Ga3 In1 O6 (space group P-1); r2SCAN meta-GGA; average linear thermal expansion coefficient at 300 K: 5.0 ppm/°C; mean coefficient of linear thermal expansion from 300 to 1000 K: 6.5 ppm/°C; full-QHA average linear expansion coefficient α at 300 K: 5.1 ppm/°C; Grüneisen parameter γ at 300 K: 0.88; (∂P/∂T)_V at 300 K: 2.4 MPa/K; ZPE-induced relative change in equilibrium volume: 0.68 % of volume
C1 Gd1 Ru2 Si1 (space group Cmcm); r2SCAN meta-GGA; imaginary part of the dielectric constant due to interband transitions at 0.5 eV: 64; imaginary part of the dielectric constant due to interband transitions at 0.75 eV: 35; imaginary part of the dielectric constant due to interband transitions at 1 eV: 26; imaginary part of the dielectric constant due to interband transitions at 1.25 eV: 23; imaginary part of the dielectric constant due to interband transitions at 1.5 eV: 20; imaginary part of the dielectric constant due to interband transitions at 2 eV: 19